Computed values

orthorhombic silicon carbide (SiC) (Imm2), 4 GPa by GFN1-xTB (tight binding) → lowest Γ-point phonon frequency excluding acoustic modes (imaginary reported as negative) 292.4 cm⁻¹
tetragonal ordered MgSn0.5Si0.5N2 (I-42m), uniaxial strain ε = -4.5% along [100] by r2SCAN+D3(BJ) → lowest Γ-point phonon frequency excluding acoustic modes (imaginary reported as negative) 202.6 cm⁻¹, average ε_∞ 4.891, polarization-averaged long-wavelength refractive index 2.212
monoclinic ordered In0.6Al0.4P (C2/m) by PET-OMat-S (machine-learned potential) → lowest Γ-point phonon frequency excluding acoustic modes (imaginary reported as negative) 51.81 cm⁻¹
trigonal ordered PbGe0.5Sn0.5 (P3m1) by PBEsol → lowest Γ-point phonon frequency excluding acoustic modes (imaginary reported as negative) 18.10 cm⁻¹